Mn2RuC6P6 (P-31m); HSE (remark: not the ground state); net magnetic moment: 10.00 μB/formula unit
tetragonal Mg₁₄CuBS₁₆ (No. 121); r2SCANh; total magnetic moment: 0.00 μB/formula unit
NiZnO2 (P1); r2SCAN+rVV10; total spin moment: 0.00 μB/formula unit
tetragonal InZrHfSc (No. 129); r²SCAN; net magnetic moment: 0.00 μB per formula unit